{"formula": "Al8C3N4", "sg": "#166", "case": "at 600 K", "xc": "r²SCAN", "cutoff frequency for 50% of the phonon heat transport in 100 nm grains [cm^-1]": 219, "cutoff frequency for 90% of the phonon heat transport in 100 nm grains [cm^-1]": 397}
{"formula": "ordered Sn0.75Ge0.25S", "sg": "#6", "case": "at 300 K", "xc": "r²SCAN+rVV10", "cutoff frequency for 50% of the phonon heat transport in 100 nm grains [cm^-1]": 53, "cutoff frequency for 90% of the phonon heat transport in 100 nm grains [cm^-1]": 116}
{"formula": "ThB2O5", "sg": "C2/c", "case": "at 300 K", "xc": "r²SCAN", "cutoff frequency for 50% of the phonon heat transport in 100 nm grains [cm^-1]": 51}
{"formula": "EuCuTeO6", "sg": "#163", "case": "at 600 K", "xc": "r²SCAN", "cutoff frequency for 50% of the phonon heat transport in 100 nm grains [cm^-1]": 80, "cutoff frequency for 90% of the phonon heat transport in 100 nm grains [cm^-1]": 263}
{"formula": "Na3Sr2TaO6", "sg": "#12", "case": "at 600 K", "xc": "r²SCAN", "cutoff frequency for 50% of the phonon heat transport in 100 nm grains [cm^-1]": 57, "cutoff frequency for 90% of the phonon heat transport in 100 nm grains [cm^-1]": 196}
{"formula": "potassium nonahydridorhenate (K2ReH9)", "sg": "#189", "case": "at 300 K", "xc": "r²SCAN", "cutoff frequency for 50% of the phonon heat transport in 100 nm grains [cm^-1]": 36, "cutoff frequency for 90% of the phonon heat transport in 100 nm grains [cm^-1]": 68}
{"formula": "FeAu3O6", "sg": "C2/m", "case": "at 300 K", "xc": "r²SCAN+U", "cutoff frequency for 50% of the phonon heat transport in 100 nm grains [cm^-1]": 85, "cutoff frequency for 90% of the phonon heat transport in 100 nm grains [cm^-1]": 174}
{"formula": "Rb2Al2Sb3", "sg": "#12", "case": "at 300 K", "xc": "r²SCAN+rVV10", "cutoff frequency for 50% of the phonon heat transport in 100 nm grains [cm^-1]": 41, "cutoff frequency for 90% of the phonon heat transport in 100 nm grains [cm^-1]": 89}
{"formula": "zinc silicate-V", "case": "at 300 K", "xc": "r²SCAN", "cutoff frequency for 50% of the phonon heat transport in 100 nm grains [cm^-1]": 81, "cutoff frequency for 90% of the phonon heat transport in 100 nm grains [cm^-1]": 290}
{"formula": "alpha-BiBr", "sg": "C2/m", "case": "at 300 K", "xc": "r²SCAN+rVV10", "cutoff frequency for 50% of the phonon heat transport in 100 nm grains [cm^-1]": 32, "cutoff frequency for 90% of the phonon heat transport in 100 nm grains [cm^-1]": 104}
{"formula": "CrP2O8", "sg": "#15", "case": "at 600 K", "xc": "r²SCAN", "cutoff frequency for 50% of the phonon heat transport in 100 nm grains [cm^-1]": 99, "cutoff frequency for 90% of the phonon heat transport in 100 nm grains [cm^-1]": 319}
{"formula": "Sr5SeS4", "sg": "C2/m", "case": "at 300 K", "xc": "r²SCAN+rVV10", "cutoff frequency for 50% of the phonon heat transport in 100 nm grains [cm^-1]": 76, "cutoff frequency for 90% of the phonon heat transport in 100 nm grains [cm^-1]": 135}